Computed values

* Zn2CaTeO6 (R3): DFT (r2SCAN) electronic permittivity 3.81, ionic permittivity 11.8, refractive index 1.95, birefringence 0.040, reflectance below the gap 0.104, electronic polarisability 13.6 Å³ per formula unit
* Al(111)–single-layer GeSe interface: r2SCAN+rVV10 unrelaxed work of separation 0.641 J/m², spacing 2.928 Å, work function of the contact 4.110 eV, change of vacuum level on adding the sheet 0.177 eV
* W (Pm-3n), +1% uniaxial strain along [110], other dimensions held: DFT-PBEsol lowest optical phonon at the zone centre (negative if imaginary) 97.30 cm⁻¹
* In2Y6CN (P4/mmm): LAK (remark: doubtful: it includes the strain energy of another functional's geometry) formation energy -0.90 eV per atom
* Cu2La2GeSi (P-6m2): DFT (r2SCAN) nearest neighbours (Cu–Ge) 2.46 Å, nearest neighbours (Cu–Si) 2.46 Å, nearest neighbours (La–Cu) 3.21 Å
* Fe3Sr3SbSi2O14 (P321), T = 300 K: r2SCAN+U lattice thermal conductivity within one 100 nm grain (a) 1.0 W/(m K), lattice thermal conductivity within one 100 nm grain (b) 1.0 W/(m K), lattice thermal conductivity within one 100 nm grain (c) 1.6 W/(m K)
* Ga2InN3 (Cmc21): r2SCANh static dielectric constant 10.6
* PtY2N2 (I4/mmm): DFT (r2SCAN) percent change of axes for 1 percent of volume (a) 0.37, percent change of axes for 1 percent of volume (c) 0.25
* Al2Ni6Y3 (Im-3m): DFT (r2SCAN) reflectance (450 nm) 51 %, reflectance (550 nm) 64 %, reflectance (633 nm) 69 %, reflectance (650 nm) 69 %
* OsMg3O6 (R-3): DFT (r2SCAN) net spin moment (with spin-orbit coupling) 1.91 μB per formula unit
* In3Mg4(0001) slab (P63/m), film thickness 5.3 Å: hybrid DFT (HSE06) work function 3.89 eV
* SrGe2(101) slab (Pnma), top layer SrGe2, then Ge: DFT (r2SCAN) surface energy 0.64 J/m²
* Ir2S3 (Pbcn), Ir 4f7/2 core level: hybrid DFT (HSE06) binding energy from the valence band top 60.09 eV
* TiGe (Imm2), in the SnGe lattice: SevenNet-l3i5 (machine-learned potential) (remark: without LO-TO splitting) highest zone-center phonon 279 cm⁻¹
* CoFe6Ge (Fm-3m): DFT (r2SCAN) largest atomic moment 2.81 μB, magnetisation 2.18 T, size of the spin polarisation at Fermi level 57 %, lead of parallel spins over the best other order 117 meV per magnetic atom
* Sn3LiCl7 (C2221): r2SCAN+rVV10 energy above hull 65 meV/atom, cohesive energy 3.25 eV/atom, density 3.33 g/cm³, formation energy with spin-orbit coupling -1.310 eV/atom
* Zr4CBi2N (P-3m1): DFT (r2SCAN) resistivity times mean free path along worst axis 28.1 ×10⁻¹⁶ Ω m²
* InMgCaSr (F-43m): DFT (r2SCAN) permittivity at 633 nm (ε1) -5.7, permittivity at 633 nm (ε2) 20
* ZrMg6Y2 (P6/mmm): DFT (r2SCAN) field gradient Vzz (Y) 1.48 ×10²¹ V/m², field gradient's asymmetry (Y) 0.00, field gradient Vzz (Mg) 1.12 ×10²¹ V/m², field gradient's asymmetry (Mg) 0.41, quadrupole coupling size (Mg) 5.38 MHz, highest NQR line (Mg) 1.57 MHz
* AlReGe (P4/nmm): DFT (r2SCAN) volume 14.3 Å³ per atom
* SnAl5SrBa4 (P-6m2): DFT (r2SCAN) elastic constant (C11) 65.0 GPa, elastic constant (C12) 15.0 GPa, elastic constant (C13) 18.5 GPa, elastic constant (C33) 66.4 GPa, elastic constant (C44) 21.7 GPa
* Ta5Ga2As (Fmmm): DFT (r2SCAN) electrons per atom (filled shells, Ta 5d) 4.1, band centre from the Fermi level (filled shells, Ta 5d) -2.37 eV, electrons per atom (filled shells, Ga 4s) 1.0, band centre from the Fermi level (filled shells, Ga 4s) -7.52 eV, electrons per atom (filled shells, Ga 4p) 2.5, band centre from the Fermi level (filled shells, Ga 4p) -3.37 eV
* AlCu4La2Ge3 (P-4m2): DFT (r2SCAN) wavelength (dip in reflectance) 400 nm, reflectance (dip in reflectance) 45 %
* HgBaRb2F8 (P2/m): DFT (r2SCAN) formation energy -2.47 eV per atom
* Ag4CaGe2 (Cmmm): DFT (r2SCAN) colour CIELAB (L*) 79, colour CIELAB (a*) 0.00, colour CIELAB (b*) 2, colour CIELAB (C*) 2
* HfO2(210) (Pca21)/MgMoN2(0001) (P63/mmc): r2SCAN+rVV10 work of separation 3.15 J/m², shortest distance across 1.91 Å, interface dipole 0.42 eV
* Fe7As6O24 (P-1): r2SCAN+U elastic constant (C45) -2.3 GPa, elastic constant (C46) -1.1 GPa, elastic constant (C56) 0.9 GPa
* PbSr3I8(10-10) slab (P63mc): DFT (r2SCAN) surface ionization energy 6.52 eV
* Zr2Hf2C3O (R-3m): DFT (r2SCAN) formation energy -1.57 eV per atom
* Y2Zn3 (Immm): DFT (r2SCAN) nearest neighbours (Zn–Zn) 2.56 Å, nearest neighbours (Y–Zn) 3.07 Å
* Fe4NbSi2 (P42/mnm): DFT (r2SCAN) unscreened plasma energy of free electrons 3.03 eV, least unscreened plasma energy over polarisations 2.83 eV, lowest plasmon 19.28 eV, sunlight absorbed by an opaque piece 42 %, daylight through a 10 nm film 19 %, width of hyperbolic range 0.00 eV
* Fe4AsP3Se4 (P1): MACE-MPA-0 (machine-learned potential) bulk modulus 144 GPa